* CoMn [Pm-3m, #221]: r2SCAN magnetic moment 4.07 μB per formula unit
* SnCu2LiS4 [I-42m, #121]: r2SCAN magnetic moment 0.00 μB per formula unit
* K2MnSe2O6 [R-3m]: PBE+U total magnetization per formula unit 0.00 μB
* PtSc2 [Pnma, #62]: r2SCAN total spin moment 0.00 μB per formula unit
* Ga8Ni3Y3 [Cm, #8]: PBEsol magnetic moment 0.00 μB/formula unit
* TaInN2 [I-42d, #122]: r2SCAN total spin moment per formula unit 0.00 μB
* Cu2VBr5 [Cm]: r2SCAN net magnetic moment 2.0 μB/formula unit
* MgSb2Te4 [R-3m, #166]: r2SCAN+rVV10 total magnetic moment per formula unit 0.00 μB
* In2Zr [I4_1/amd, #141]: r2SCAN total spin moment 0.00 μB/formula unit
* Co2NaS2 [P-3m1, #164]: r2SCAN (remark: the magnetic order is undecided) magnetic moment 0.00 μB/formula unit
* LaPt4Hg [F-43m]: LDA total magnetization per formula unit 0.00 μB
* VMoO5 [P4/n]: LAK (remark: in its own antiferromagnetic order) total magnetic moment 0.00 μB/formula unit
* In3AuNd [I4mm, #107]: PBEsol (remark: another spin order may be lower) total magnetic moment per formula unit 3.63 μB
* Al2NiMn [P4/mmm, #123]: HSE06 magnetic moment per formula unit 3.52 μB
* CuPt6Co5 [Cmmm, #65]: r2SCAN total magnetic moment per formula unit 12.67 μB
* Mg2Ni3Pt [R-3m]: r2SCAN (remark: the magnetic order is undecided) magnetic moment 0.99 μB per formula unit